DFT results

## hexagonal Au2Na in #194
r²SCAN results
cell volume V: 243.6 Å³
number of formula units Z: 4

## monoclinic RhMnTe4 in #13
r²SCAN results
volume of the unit cell: 307.0 Å³
number of atoms in the cell: 12
volume per atom: 25.58 Å³

## ScTlS2 in P63/mmc
r²SCAN results
unit cell volume (Z = 2): 186.0 Å³

## RhCuAl2 in Fm-3m
SCAN results
volume of the unit cell (16 atoms): 206.6 Å³

## cubic Rh4Zr4Sb3As in #215
SevenNet-l3i5 (machine-learned potential) results
volume of the conventional unit cell (12 atoms): 250.4 Å³

## tetragonal GaCu2Ir in #123
r²SCAN results
unit cell volume (4 atoms): 51.20 Å³
volume per atom: 12.80 Å³

## hexagonal-diamond Ge
MS2 results
volume of the conventional unit cell (4 atoms): 91.93 Å³
volume per atom: 22.98 Å³

## tetragonal TlOsHf2 in #123
r²SCAN results
unit-cell volume (4 atoms): 79.92 Å³

## monoclinic WHgCa2O6 in #14
r²SCAN+rVV10 results
unit cell volume (Z = 2): 257.2 Å³

## hexagonal RhCaP in #187
WC results
volume of the conventional unit cell (3 atoms): 57.43 Å³

## orthorhombic Ga2InN3 in #20
PET-OMat-S (machine-learned potential) results
unit cell volume: 314.0 Å³
number of formula units Z: 4
volume per atom: 13.08 Å³

## La8Y4Pd2In3 in I4/mmm
r²SCAN results
volume of the conventional unit cell: 1051 Å³
number of atoms in the cell: 34